{"compound": "LaAu2", "space_group": "P6/mmm", "method": "DFT (r2SCAN)", "plasma frequency ωp [eV]": 5.0, "root-mean-square Fermi velocity [×10⁶ m/s]": 0.58, "sum of the spin-up and spin-down DOS at the Fermi energy [per eV per atom]": 0.70, "electron–phonon coupling constant λ": 0.65, "λtr": 0.69, "λtr-weighted median phonon energy [meV]": 5.6}
{"compound": "Sc₃Ni₆Al₂", "space_group": "Im-3m, #229", "method": "DFT (r2SCAN)", "plasma frequency ωp [eV]": 2.3, "root-mean-square Fermi velocity [×10⁶ m/s]": 0.23, "sum of the spin-up and spin-down DOS at the Fermi energy [per eV per atom]": 0.53, "electron–phonon coupling constant λ": 0.23, "λtr": 0.23, "λtr-weighted median phonon energy [meV]": 22}